DFT results

compound & symmetry & functional & result \\
\hline
Li8SF6 & R-3 & DFT-PBEsol & unit-cell volume (hexagonal axes, 45 atoms) 474.1 Å³ \\
beta-Ge$_3$N$_4$ & P6$_3$/m & DFT-PBEsol & unit-cell volume (14 atoms) 173.4 Å³ \\
Ca$_6$HfSe$_2$S$_6$ & Fm$\bar{3}$m & HISS+SOC & unit-cell volume (60 atoms) 1502 Å³ \\
TiZr$_2$SnS$_8$ & C2/m & DFT-PBEsol & unit cell volume 529.0 Å³; number of formula units Z 2 \\
Tl$_7$ReP$_8$O$_{16}$F$_{16}$ & C2/m & r²SCAN+rVV10 & cell volume 1553 Å³; number of atoms in the cell 96 \\
InYN$_2$ & R3m & TPSS & cell volume V (hexagonal axes) 206.6 Å³; number of formula units Z 3 \\
Cs3BiO3 & P213 & r²SCAN+rVV10 & cell volume V 760.2 Å³; number of formula units Z 4; volume per atom 27.15 Å³ \\
CsLiTeBr6 & P312 & DFT-PBEsol & unit cell volume 341.1 Å³; number of atoms in the cell 9 \\